Simulation summary

r2SCAN+rVV10 gives CsNa2Bi (space group Fm-3m) a cell volume V of 537.8 Å³, a number of formula units Z of 4 and a volume per atom of 33.61 Å³.